Computed values

MoAg3 in Fm-3m by LDA (VWN) (remark: not the ground state) => net moment 0.45 μB/formula unit